Computed values

formula, symmetry, functional, result
Sn5SrTe6, #12, r2SCAN, unit cell volume (24 atoms) 803.0 Å³
NiAs-type cobalt monoantimonide, #194, LDA, unit cell volume 63.51 Å³; number of atoms in the cell 4
TaLiO2, #194, LDA, unit cell volume (8 atoms) 73.43 Å³
MgSc6S8, R3m, r2SCAN, "unit cell volume (hexagonal axes, 180 atoms) 3389 Å³; volume per atom 18.83 Å³"
V2WNi, P4/mmm, r2SCAN, unit cell volume (4 atoms) 52.91 Å³
manganese distannide (MnSn2), #140, vdW-DF2, unit cell volume (12 atoms) 285.8 Å³; volume per atom 23.82 Å³
Al2ZnTi, #123, r2SCAN, unit cell volume 60.16 Å³; number of formula units Z 1
SnAuIn2, #164, PBE, unit cell volume 106.7 Å³; number of formula units Z 1
CaCuP, P63/mmc, r2SCAN, unit cell volume 110.2 Å³; number of atoms in the cell 6; volume per atom 18.38 Å³
USiPO, Pmc21, r2SCAN, unit cell volume 154.3 Å³; number of atoms in the cell 8
tetrafluorosilane (SiF4), #217, optB86b-vdW, unit cell volume (Z = 2) 156.8 Å³
"chromium(II,III) fluoride (Cr2F5)", #15, r2SCAN+U+rVV10, unit cell volume (28 atoms) 348.0 Å³
AuTa4SiC2, #187, r2SCAN, unit cell volume (8 atoms) 114.2 Å³
ScInN2, #33, PBEsol, unit cell volume 236.2 Å³; number of formula units Z 4; volume per atom 14.76 Å³
NbTi3Zr2CsO13, #11, HSE06, unit cell volume (Z = 2) 578.4 Å³
LaZnGe, P4/nmm, revTPSS, unit cell volume (Z = 2) 137.5 Å³
Na2KB3O6, #14, r2SCAN, unit cell volume 580.3 Å³; number of formula units Z 4; volume per atom 12.09 Å³
SnGaIrCa, #36, r2SCAN, unit cell volume (Z = 4) 330.2 Å³
Co2CaGe2, #69, rev-vdW-DF2, unit cell volume 321.8 Å³; number of atoms in the cell 20; volume per atom 16.09 Å³
MgScZr6Si8, C2, WC, unit cell volume (32 atoms) 559.9 Å³
AuV2TaN, #123, r2SCAN, unit cell volume 68.40 Å³; number of formula units Z 1
VLiN, #216, r2SCAN, unit cell volume 112.4 Å³; number of formula units Z 4
Mg6GeO8, #225, SCAN+rVV10, unit cell volume (60 atoms) 580.5 Å³; volume per atom 9.674 Å³
In2AlP2N, Cm, PET-OMat-S (machine-learned potential), unit cell volume 245.8 Å³; number of atoms in the cell 12